Computed values

r2SCAN+SOC run on Ba₃WO₆ (tribarium tungstate) in P1̄, no. 2, hole-type charge carriers finished: maximum power factor divided by relaxation time at 300 K = 9.5 ×10¹⁰ W/(m K² s), maximum power factor divided by relaxation time at 600 K = 9.8 ×10¹⁰ W/(m K² s), maximum power factor divided by relaxation time at 900 K = 10 ×10¹⁰ W/(m K² s)
r2SCAN+SOC run on PtSi₃P₂ in P1, no. 1, hole-type charge carriers (remark: The undoped crystal's own electrons and holes change the coefficient by 10 μV/K or more up to 10¹⁹ per cm³ at 900 K, and the second set's often at heavier doping and lower temperature too. Those values hang on the gap, and on giving electrons and holes the same relaxation time. r2SCAN usually makes a gap too narrow. HSE06 gives these bands a gap of 1.00 eV) finished: maximum power factor divided by relaxation time at 300 K = 10 ×10¹⁰ W/(m K² s), maximum power factor divided by relaxation time at 600 K = 29 ×10¹⁰ W/(m K² s), maximum power factor divided by relaxation time at 900 K = 48 ×10¹⁰ W/(m K² s)